Simulation summary

r2SCAN+rVV10 run on CuAu2InTe4 (I-42m) finished: number of electrons in occupied 3d states per Cu atom = 9.7, normalized first moment of the occupied Cu 3d projected density of states about EF = -2.65 eV, number of electrons in occupied 5d states per Au atom = 9.7, normalized first moment of the occupied Au 5d projected density of states about EF = -4.18 eV, number of electrons in occupied 5s states per In atom = 1.2, normalized first moment of the occupied In 5s projected density of states about EF = -6.09 eV
r2SCAN run on orthorhombic Sc₄ON (Imma) finished: number of electrons in occupied 3d states per Sc atom = 1.7, normalized first moment of the occupied Sc 3d projected density of states about EF = -1.90 eV, number of electrons in occupied 2p states per O atom = 5.0, normalized first moment of the occupied O 2p projected density of states about EF = -6.75 eV, number of electrons in occupied 2p states per N atom = 4.2, normalized first moment of the occupied N 2p projected density of states about EF = -4.56 eV
r2SCAN run on tetragonal CaPd₇Te₂ (I4/mmm) finished: number of electrons in occupied 4d states per Pd atom = 9.4, normalized first moment of the occupied Pd 4d projected density of states about EF = -2.80 eV, number of electrons in occupied 5s states per Te atom = 1.7, normalized first moment of the occupied Te 5s projected density of states about EF = -12.92 eV, number of electrons in occupied 5p states per Te atom = 4.0, normalized first moment of the occupied Te 5p projected density of states about EF = -5.02 eV
r2SCAN run on monoclinic Ni₃SnSb₅ (P2/m) finished: number of electrons in occupied 3d states per Ni atom = 8.9, normalized first moment of the occupied Ni 3d projected density of states about EF = -2.44 eV, number of electrons in occupied 5s states per Sn atom = 1.6, normalized first moment of the occupied Sn 5s projected density of states about EF = -7.08 eV, number of electrons in occupied 5p states per Sn atom = 2.6, normalized first moment of the occupied Sn 5p projected density of states about EF = -3.15 eV